Calculated properties

According to r2SCAN+rVV10, Nb(S₂)(P₂S₆) [#64] (absolute temperature 300 K) has a κ_lat of 2.0 W m-1 K-1, an isotope-pure lattice thermal conductivity (LTC) of 2.0 W m-1 K-1, a lattice thermal conductivity κ_L for 100 nm grains of 1.5 W m-1 K-1, a lattice heat diffusivity of 1.5 mm²/s, a constant-volume heat capacity of 1.35 MJ/(m³ K) and a heat-capacity-weighted anharmonic linewidth (% of frequency) of 1.4.